DFT results

r2SCAN gives SnO2 (space group Pbcn, no. 60) (600 K) a lattice thermal conductivity along the a axis within a single 100 nm grain of 5.8 W m⁻¹ K⁻¹, a κ_L ∥ b (within one 100 nm grain) of 7.0 W m⁻¹ K⁻¹ and a phonon thermal conductivity in the c direction inside one 100 nm grain of 5.6 W m⁻¹ K⁻¹.